r²SCAN+rVV10 gives PrH2Cl in R-3m (remark: 4f levels left out) an energy above the ground-state hull of 0.0 meV/atom and a crystal density of 4.48 g/cm³.
r²SCAN predicts that tetragonal La2MgCoSn in P4/mmm, no. 123 has a zz component of the Sn electric-field-gradient tensor in its principal axis system of -9.23 ×10²¹ V/m² and an asymmetry parameter η of the Sn EFG tensor of 0.00.